C$_{12}$H$_{16}$MoO$_{7}$P in P$\bar{1}$, No. 2 | r2SCAN+rVV10 | E$_{f}$ -0.44 eV atom⁻¹